{"formula": "CoPdNi₆ intermetallic", "sg": "P6̄m2, hexagonal", "xc": "r2SCAN", "remark": "another spin order may be lower", "magnetic moment per formula unit [μB]": 6.76}
{"formula": "ErAuSn", "sg": "P63mc", "xc": "PBEsol", "remark": "other calculations of this phase find no net moment", "magnetic moment [μB/formula unit]": 2.61}
{"formula": "murdochite-type Ni6MnO8", "sg": "Fm-3m", "xc": "r²SCAN+U", "remark": "the magnetic order is undecided", "net moment [μB/formula unit]": 3.0}
{"formula": "potassium tantalum selenide KTa₂Se₄", "sg": "P6̄m2, hexagonal", "xc": "PBE", "magnetic moment [μB per formula unit]": 0.00}
{"formula": "tin iridium sulfide SnIrS", "sg": "P2₁/c, monoclinic", "xc": "r²SCAN+rVV10", "total spin moment [μB/formula unit]": 0.00}
{"formula": "rubidium silver fluoride RbAgF₄", "sg": "I4/mcm, tetragonal", "xc": "r²SCAN+rVV10", "magnetic moment [μB/formula unit]": 0.00}
{"formula": "Cr1 O2 Sb2 Te3", "sg": "I4/mmm, tetragonal", "xc": "HISS", "remark": "another spin order may be lower", "total spin moment per formula unit [μB]": 2.98}
{"formula": "tin niobium sulfide SnNbS₂", "sg": "P6₃/mmc, hexagonal", "xc": "r²SCAN+rVV10", "net moment [μB/formula unit]": 0.00}